| Compound | Symmetry | System | Theory | (2+/+) double donor level above the valence band [eV] | (2+/+) double donor level below the conduction band [eV] | (+/0) donor level above the valence band [eV] | (+/0) donor level below the conduction band [eV] |
|---|---|---|---|---|---|---|---|
| triclinic SrSc2Se4O12 | P-1, no. 2 | missing oxygen atom (VO), site 2i at 0.15 0.65 0.9 | DD-RSH-CAM | 2.88 | 4.55 | 3.67 | 3.75 |